cubic BaLaCrTiO₆ (F4̄3m, No. 216); r²SCAN+SOC; MAE/V -0.013 MJ/m³; magnetocrystalline anisotropy energy -0.010 meV per magnetic atom
hexagonal YNi₂ (P6/mmm, No. 191); r²SCAN+SOC; MAE/V 0.68 MJ/m³; magnetocrystalline anisotropy energy 0.11 meV per magnetic atom
tetragonal Nb₂CoPt₉ (P4/mmm, No. 123); r²SCAN+SOC; MAE/V 0.48 MJ/m³; magnetocrystalline anisotropy energy 0.55 meV per magnetic atom
CrTiVSe4 (Cm); r²SCAN+SOC; MAE/V 0.19 MJ/m³; magnetocrystalline anisotropy energy 0.055 meV per magnetic atom
monoclinic Ni₃PdPt (C2/m, No. 12); r²SCAN+SOC; MAE/V 0.98 MJ/m³; magnetocrystalline anisotropy energy 0.13 meV per magnetic atom; magnetocrystalline anisotropy field μ₀H_A 4.3 T; magnetic hardness parameter √(K/(μ₀M_s²)) 1.95; upper bound on (BH)_max 64 kJ/m³; magnetic polarization J (spin only) 0.57 T
MoMn2B4 (Immm); r²SCAN+SOC; MAE/V 0.74 MJ/m³; magnetocrystalline anisotropy energy 0.14 meV per magnetic atom; magnetocrystalline anisotropy field μ₀H_A 2.2 T; magnetic hardness parameter √(K/(μ₀M_s²)) 1.15; upper bound on (BH)_max 138 kJ/m³; magnetic polarization J (spin only) 0.83 T
rhombohedral Ag₇VF₁₂ (R3̄, No. 148); r²SCAN+SOC; MAE/V -0.18 MJ/m³; magnetocrystalline anisotropy energy -0.34 meV per magnetic atom
monoclinic Bi₄MnS₇ (C2/m, No. 12); r²SCAN+SOC; MAE/V 0.32 MJ/m³; magnetocrystalline anisotropy energy 0.59 meV per magnetic atom
tetragonal Sc₅Co₂Sb (I4/mcm, No. 140); r²SCAN+SOC; MAE/V 0.10 MJ/m³; magnetocrystalline anisotropy energy 0.050 meV per magnetic atom
Mn2ZrGe4O12 (P4/nbm); r²SCAN+SOC; MAE/V 0.076 MJ/m³; magnetocrystalline anisotropy energy 0.054 meV per magnetic atom
orthorhombic TaCrMn (Imma, No. 74); r²SCAN+SOC; MAE/V 4.90 MJ/m³; magnetocrystalline anisotropy energy 0.84 meV per magnetic atom
tetragonal Hf₂Ni₉Cu (P4/mmm, No. 123); r²SCAN+SOC; MAE/V 0.091 MJ/m³; magnetocrystalline anisotropy energy 0.081 meV per magnetic atom; magnetic polarization J (spin only) 0.15 T
tetragonal Ir₂CrSi (I4/mmm, No. 139); r²SCAN+SOC; MAE/V -15.6 MJ/m³; magnetocrystalline anisotropy energy -5.2 meV per magnetic atom
tetragonal Fr₂TlFeO₄ (I4̄, No. 82); r²SCAN+SOC; MAE/V -0.12 MJ/m³; magnetocrystalline anisotropy energy -0.13 meV per magnetic atom
tetragonal MnPt₃ (I4/mmm, No. 139); r²SCAN+SOC; MAE/V 6.51 MJ/m³; magnetocrystalline anisotropy energy 2.4 meV per magnetic atom
LiAcCrH6 (P-6m2); r²SCAN+SOC; MAE/V 1.62 MJ/m³; magnetocrystalline anisotropy energy 0.92 meV per magnetic atom; magnetocrystalline anisotropy field μ₀H_A 12 T; magnetic hardness parameter √(K/(μ₀M_s²)) 4.05; upper bound on (BH)_max 25 kJ/m³; magnetic polarization J (spin only) 0.35 T